γ''-NbNi3 | r2SCAN | unit cell volume 96.42 Å³ | number of formula units Z 2